{"compound": "Ag2Si2O5", "space_group": "Pbcn", "system": "holes", "method": "HSE06 with spin–orbit coupling", "S at carrier concentration 1e+18 cm⁻³ and T = 600 K [μV K⁻¹]": 770, "S at carrier concentration 1e+19 cm⁻³ and T = 600 K [μV K⁻¹]": 572, "S at carrier concentration 1e+20 cm⁻³ and T = 600 K [μV K⁻¹]": 374, "S at carrier concentration 1e+21 cm⁻³ and T = 600 K [μV K⁻¹]": 180}
{"compound": "CoSi3P3", "space_group": "P21", "system": "at 600 K", "method": "DFT-r2SCAN", "cutoff frequency for 50% of the phonon heat transport in 100 nm grains [cm⁻¹]": 120, "cutoff frequency for 90% of the phonon heat transport in 100 nm grains [cm⁻¹]": 209}
{"compound": "CaFe₂Si₂", "space_group": "I4/mmm", "system": "-2% uniaxial strain along [001]", "method": "PBEsol+DMFT", "largest local d moment surviving at long times in the paramagnet [μB]": 0.483, "instantaneous d-shell moment (maximum over sites) [μB]": 1.740, "quasiparticle mass enhancement 1/Z": 1.583}
{"compound": "InB₂P₃", "space_group": "P6₃/m", "method": "HISS", "calculated bandgap energy [eV]": 0.00}
{"compound": "La₂MgIr₃As₄", "space_group": "P4̄m2", "method": "DFT-r2SCAN", "unscreened Drude ħω_p [eV]": 3.97, "minimum unscreened plasma energy over polarizations [eV]": 3.05, "lowest plasmon energy [eV]": 16.64, "fraction of incident sunlight absorbed by an opaque specimen [%]": 50, "luminous transmittance of a 10 nm thick film [%]": 39, "width of the photon-energy range with hyperbolic dispersion [eV]": 0.00}
{"compound": "CsHgF", "space_group": "P4/nmm", "method": "LMBJ", "electron band mass [m₀]": 0.27}
{"compound": "Sr₃PbCl₈", "space_group": "I4/mmm", "method": "r2SCAN with spin–orbit coupling", "valence-band spin splitting Δv [meV]": 0.00, "valence-band spin-splitting coefficient α [eV Å]": 0.00, "spin splitting of the conduction band [meV]": 0.00, "linear spin-splitting coefficient of the conduction band [eV Å]": 0.00}
{"compound": "NbNiRuZn", "space_group": "F4̄3m", "method": "DFT-r2SCAN", "formation energy per atom [eV/atom]": -0.24}
{"compound": "IrPd₃Al₄", "space_group": "R3", "system": "platinum substitutional on iridium, 1 in 4", "method": "DFT-r2SCAN", "unit-cell edge length a [angstrom]": 6.910, "lattice parameter c [angstrom]": 8.315, "⟨dNN⟩ (dopant site, 7-fold coordination) [angstrom]": 2.607, "change in average atomic volume [%]": 0.200}
{"compound": "Zr₆InC", "space_group": "R3̄", "method": "DFT-r2SCAN", "elastic tensor component C11 [GPa]": 171, "elastic tensor component C12 [GPa]": 73.9, "elastic tensor component C13 [GPa]": 69.5, "elastic tensor component C33 [GPa]": 190, "elastic tensor component C44 [GPa]": 45.6, "elastic tensor component C14 [GPa]": 7.5}
{"compound": "LaPtGe", "space_group": "I4₁md", "method": "DFT-r2SCAN", "electrical resistivity at 300 K [μΩ-cm]": 120.0}
{"compound": "ThTl₄Po₄", "space_group": "C2/m", "method": "r2SCAN+rVV10", "energy above the hull (EAH) [meV/atom]": 16, "cohesion energy [eV/atom]": 3.37, "density [g/cm^3]": 9.16, "formation energy E_f calculated with spin–orbit coupling (SOC) [eV/atom]": -0.429}
{"compound": "CaYbGe₂N₄", "space_group": "I4̄", "method": "DFT-r2SCAN", "electron band mass [m₀]": 0.38}
{"compound": "Y₅NiSe₄", "space_group": "I4/m", "method": "DFT-r2SCAN", "μ0M [T]": 0.042, "spin polarization at EF [%]": -53}
{"compound": "HfTi₂C₂Bi₂", "space_group": "R3̄m", "method": "DFT-r2SCAN", "calculated bandgap energy [eV]": 0.00}
{"compound": "Ca₂Pd₆Ge", "space_group": "R3̄m", "method": "DFT-r2SCAN", "lightness in the CIE L*a*b* color space": 79, "a* value": -1, "CIELAB b*": -1, "colour coordinate C* (CIELAB)": 2}
{"compound": "Tl2NiMn2O6", "space_group": "R-3", "method": "DFT-HSE06", "calculated smallest direct band-gap energy Eg,dir [eV]": 2.22, "calculated band gap with SOC [eV]": 1.50}
{"compound": "RuAl (110) coating on C-terminated WC (0001) (tungsten carbide type)", "method": "r2SCAN+rVV10", "reversible work per unit area to separate the interface into two free surfaces [J m-2]": 5.82, "work of adhesion Wad (at most 2γ_metal) [J m-2]": 5.40, "equilibrium wetting angle θeq [degrees]": 0, "interface spacing [angstrom]": 1.52}
{"compound": "BiAsTe3", "space_group": "R3m", "method": "DFT-HSE06", "calculated smallest direct band-gap energy Eg,dir [eV]": 0.77, "calculated band gap with SOC [eV]": 0.08}
{"compound": "InS", "space_group": "P6₃/mmc", "method": "r2SCAN's bands fitted to HSE06's (with spin-orbit coupling)", "band-gap energy of the bands employed, from HSE06 with spin-orbit coupling (SOC) [eV]": 1.70}
{"compound": "LiAg₃Cl₆", "space_group": "Cmmm", "method": "DFT-HSE06", "calculated bandgap energy [eV]": 0.00}
{"compound": "Hf₂GaAl", "space_group": "P2₁/m", "method": "DFT-r2SCAN", "elastic tensor component C44 [GPa]": 133, "elastic tensor component C55 [GPa]": 76.4, "elastic tensor component C66 [GPa]": 81.4, "elastic tensor component C15 [GPa]": -1.0, "elastic tensor component C25 [GPa]": -15.6, "elastic tensor component C35 [GPa]": 23.2}
{"compound": "La₂Fe₂O₇", "space_group": "Fd3̄m", "method": "r2SCAN+U", "volume [Å³ per atom]": 12.7}
{"compound": "MgSbSe₂I", "space_group": "C2/m", "system": "+0.8% uniaxial strain along [100]", "method": "DFT-r2SCAN", "unit-cell edge length a [angstrom]": 13.65, "cell length b [angstrom]": 4.051, "lattice parameter c [angstrom]": 10.34, "density [g/cm^3]": 5.010, "mean nearest-neighbor separation [angstrom]": 2.701, "shortest I–X distance (X in the first shell) [angstrom]": 2.846}
{"compound": "La₄Ni₃Pt", "space_group": "Pmm2", "method": "DFT-r2SCAN", "bulk modulus B [GPa]": 63}
{"compound": "NiS₂", "space_group": "R3̄m", "method": "r2SCAN+rVV10", "imaginary dielectric function ε2 (interband only) at 3 eV": 9.8, "imaginary dielectric function ε2 (interband only) at 5 eV": 4.6}
{"compound": "Sn₄As₃/4H-SiC (0001̄) metal-semiconductor junction", "method": "DFT-r2SCAN", "energy per unit interface area [J m-2]": 1.49}
{"compound": "HfTi₂Al", "space_group": "Cmcm", "method": "DFT-r2SCAN", "formation energy per atom [eV/atom]": -0.27}
{"compound": "YRhTe", "space_group": "F4̄3m", "system": "at 600 K", "method": "DFT-r2SCAN", "median mean free path (MFP) of heat-conducting phonons [nm]": 12, "median phonon group velocity (heat-carrying modes) [km s⁻¹]": 2.3, "median lifetime of heat-carrying phonons [ps]": 4.5}
{"compound": "NaAu3O4", "space_group": "Pm-3n", "system": "(110) surface", "method": "DFT-r2SCAN", "surface energy γ [J m-2]": 0.54}
{"compound": "La₄AuZn₃", "space_group": "P4/mmm", "method": "DFT-r2SCAN", "reflectivity (450 nm) [%]": 62, "reflectivity (550 nm) [%]": 62, "reflectivity (633 nm) [%]": 60, "reflectivity (650 nm) [%]": 60}
{"compound": "LiPbGaF₆", "space_group": "P312", "method": "DFT-r2SCAN", "effective mass of electrons in the (001) plane [m₀]": 0.84, "c-axis electron effective mass [m₀]": 0.75}